Computed values

PuCeK2O6 (space group Fm-3m, cubic) / r²SCAN / magnetic moment: 0.00 μB per formula unit